We ran r2SCAN shifted to the HSE06 gap on CuPt-ordered Ga₀.₅Al₀.₅As and found that its calculated offset of the absorption onset above the band gap is 0.06 eV, its direct absorption onset at α = 10 μm⁻¹ is 3.02 eV, its direct absorption coefficient at 589 nm is 2.7 per μm and its maximum theoretical PV efficiency for a 0.5-micrometer-thick absorber (direct absorption only) is 25.4 %.
We ran r2SCAN+rVV10 shifted to the HSE06 gap on C10H8AuCl2N3O3 in C2/c and found that its calculated offset of the absorption onset above the band gap is 0.00 eV, its direct absorption onset at α = 10 μm⁻¹ is 4.35 eV, its direct absorption coefficient at 589 nm is 0.00 per μm and its maximum theoretical PV efficiency for a 0.5-micrometer-thick absorber (direct absorption only) is 4.1 %.
When Ba2Ca2Bi3 in C2/m is calculated with r2SCAN shifted to the HSE06 gap + spin-orbit coupling, the calculated offset of the absorption onset above the band gap is 0.12 eV, the direct absorption onset at α = 10 μm⁻¹ is 1.47 eV, the direct absorption coefficient at 589 nm is 26 per μm and the maximum theoretical PV efficiency for a 0.5-micrometer-thick absorber (direct absorption only) is 18.7 %.
When Ca₂GeP₂ in P2₁/c, monoclinic is calculated with r2SCAN shifted to the HSE06 gap, the calculated offset of the absorption onset above the band gap is 0.27 eV, the direct absorption onset at α = 10 μm⁻¹ is 1.74 eV, the direct absorption coefficient at 589 nm is 27 per μm and the maximum theoretical PV efficiency for a 0.5-micrometer-thick absorber (direct absorption only) is 23.6 %.